r2SCAN+rVV10 predicts that triclinic Hg3SiO5 (P-1, No. 2) has a net magnetic moment of 0.00 μB per formula unit. BEEF-vdW predicts that tetragonal EuCuOSe (P4/nmm, No. 129) has a magnetic moment of 6.14 μB per formula unit. r2SCAN+rVV10 gives K2PaTe3 (C2/m) a net moment per formula unit of 0.00 μB. r2SCAN predicts that tetragonal HfTiCu (P4/nmm, No. 129) has a total magnetic moment per formula unit of 0.00 μB. PBE predicts that monoclinic La2AlRhS6 (P2_1/c, No. 14) has a total magnetic moment per formula unit of 0.00 μB. r2SCAN+U predicts that tetragonal LiFeAlF6 (P4_2nm, No. 102) has a total spin moment of 4.00 μB/formula unit. r2SCAN gives Be2HfO4 (C222) a magnetic moment per formula unit of 0.00 μB. r2SCAN+rVV10 predicts that trigonal NaTlTeCl6 (P312, No. 149) has a net moment m per formula unit of 0.00 μB. PBEsol predicts that hexagonal NiFe (P-6m2, No. 187) has a total spin moment of 3.08 μB/formula unit. r2SCAN+U gives tetragonal Y2Cr2O7 (I4_1/a, No. 88) a magnetic moment of 4.00 μB per formula unit. r2SCAN gives Li7CaGe2 (R-3m) a magnetic moment per formula unit of 1.2 μB. PBE gives tetragonal BaMnPdAs2 (P4/mmm, No. 123) a magnetic moment of 0.00 μB per formula unit. r2SCAN+rVV10 gives monoclinic CsAlTiO4 (C2/m, No. 12) a total spin moment per formula unit of 0.00 μB. r2SCAN+rVV10 predicts that kotulskite (PdTe) (P63/mmc) has a total spin moment of 0.00 μB/formula unit. PBEsol predicts that monoclinic CoFe4 (C2/m, No. 12) (remark: doubtful) has a net moment m per formula unit of 2.45 μB. HSE06 gives Ga2Si2O7 (C2/m) a total spin moment of 0.00 μB per formula unit. r2SCAN gives orthorhombic MgIr6Al5 (Immm, No. 71) a net magnetic moment of 0.00 μB/formula unit. PBEsol gives Cu2CoCl4 (I-42m) (remark: other calculations of this phase find no net moment) a magnetic moment of 3.00 μB/formula unit. PBE gives monoclinic Na5NpO6 (C2/m, No. 12) a total magnetic moment of 0.00 μB per formula unit. r2SCAN+U gives Cr2F5 (C2/c) a net moment per formula unit of 0.00 μB. r2SCAN+rVV10 predicts that rhombohedral Cs2SnI3Br3 (R3m, No. 160) has a total magnetic moment of 0.00 μB per formula unit. r2SCAN+rVV10 gives monoclinic Ni2TaPO7 (Cm, No. 8) (remark: not the ground state) a magnetic moment per formula unit of 4.00 μB. r2SCAN gives tetragonal LaFe4Al8 (I4/mmm, No. 139) a total magnetic moment of 0.00 μB per formula unit. r2SCAN+rVV10 gives orthorhombic CsYZnTe3 (Cmcm, No. 63) a magnetic moment of 0.00 μB per formula unit.